Simulation summary

HfZrO4 (hafnium zirconium oxide) (space group #51); HSE03; calculated widest gap near the Fermi level 5.695 eV; calculated gap between filled and empty levels 5.695 eV